Calculated properties

Compound; Space group; Theory; Result
tetragonal HgCuAgSiS4; I-4, no. 82; HISS; "unit-cell volume 331.3 Å³; number of formula units Z 2"
monoclinic MgSnSi2N4; Cm, no. 8; DFT-r2SCAN; "unit-cell volume 191.6 Å³; number of formula units Z 2"
tetragonal CsO4Br; I4_1/amd, no. 141; DFT-PBEsol; "unit-cell volume (Z = 4) 483.0 Å³; volume per atom 20.12 Å³"
orthorhombic Na2K2SiSe4; Ibam, no. 72; r2SCAN+rVV10; "unit-cell volume (36 atoms) 1066 Å³; volume per atom 29.61 Å³"
rhombohedral germanium telluride; R-3m, no. 166; r2SCAN+rVV10; "unit-cell volume (hexagonal axes) 341.8 Å³; number of formula units Z 6"
orthorhombic Ag2SbOF5; Imm2, no. 44; DFT-HSE06; unit-cell volume (18 atoms) 356.2 Å³
tetragonal Pd7MgAs2; I4/mmm, no. 139; DFT-r2SCAN; "unit-cell volume 321.6 Å³; number of formula units Z 2"
trigonal Pt2Sn3S8Se2; P3m1, no. 156; optB86b-vdW; unit-cell volume (15 atoms) 326.0 Å³
rhombohedral sodium tantalate; R3c, no. 161; DFT-r2SCAN; unit-cell volume (hexagonal axes, Z = 6) 355.3 Å³
tetragonal Fe3Ta2Nb; P4/mmm, no. 123; DFT-HSE06; "unit-cell volume 91.41 Å³; number of formula units Z 1; volume per atom 15.23 Å³"
orthorhombic Lu3S3I2Br; Pmmn, no. 59; DFT-PBE; "unit-cell volume (Z = 2) 650.9 Å³; volume per atom 36.16 Å³"
tetragonal Cu8Rh; I4/mmm, no. 139; DFT-r2SCAN; unit-cell volume (Z = 2) 211.5 Å³